At the r2SCAN level, Mg2Sc2Y [Cmcm] shows an interstitial electron count per f.u. of 0.25.
At the r2SCAN level, Mg2PtZr [Cmcm] shows an interstitial electron count per f.u. of 0.15.
At the r2SCAN level, Hf4Pd [I4/mmm] shows an interstitial electron count per f.u. of 0.37.
At the r2SCAN level, Mg14TiZn [P-6m2] shows an interstitial electron count per f.u. of 0.35.
At the r2SCAN level, Ca3Sn [P6_3/m] shows an interstitial electron count per f.u. of 0.71.
At the r2SCAN level, GaS4Y6 [Cmcm] shows an interstitial electron count per f.u. of 0.16.
At the r2SCAN level, La3Ni6Zn2 [Im-3m] shows an interstitial electron count per f.u. of 0.06.
At the r2SCAN level, Mg14SnZr [P-6m2] shows an interstitial electron count per f.u. of 0.30.
At the r²SCAN+rVV10 level, Ba3Zn [Cmcm] shows an interstitial electron count per f.u. of 0.08.
According to r2SCAN, BaSr3Zn [C2/m] has an interstitial electron count per f.u. of 0.26.
At the r2SCAN level, In2NSc6 [Fm-3m] shows an interstitial electron count per f.u. of 0.65.
According to r2SCAN, La3Pt6Zn2 [Im-3m] has an interstitial electron count per f.u. of 0.07.